DFT results

AgP15 (silver phosphide) (space group P-1, no. 2), scheme: MBD-FI, parts: layers by HSE06+TS (on r2SCAN+rVV10's structures) → exfoliation energy from HSE06 with the Tkatchenko–Scheffler correction 25.7 meV Å⁻²